First-principles data

formula; space group; functional; remark; result
W₂Cu; Fmmm; PBEsol; -; "cell volume V 173.3 Å³; number of atoms in the cell 12"
VCuZn₂; P4/mmm; r²SCAN; "not the ground state; doubtful"; "cell volume V (Z = 1) 54.24 Å³; volume per atom 13.56 Å³"
YNi2B2C; I4/mmm; r²SCAN; -; "cell volume V 128.9 Å³; number of formula units Z 2"
BaMg2Ge2; I4/mmm; HSE03+SOC; -; cell volume V (Z = 2) 248.2 Å³
Cd₂SnS₂Se; P3m1; HSEsol; -; cell volume V (6 atoms) 130.6 Å³
LiAg₂NbSe₃S; Cm; PBE0; -; "cell volume V 479.3 Å³; number of formula units Z 2"
Rb2SrMnBr6; Fm-3m; r²SCAN+U+rVV10; -; cell volume V (Z = 4) 1402 Å³
K₂NiO₂; I4/mmm; r²SCAN+U; -; cell volume V (Z = 2) 196.7 Å³